r²SCAN predicts that MgPuF6 [Fm-3m] has a site moments (Pu) of 3.50 μB. r²SCAN+U predicts that Eu2BiFeO7 [Imma] has a site moments (Fe) of 3.94 μB.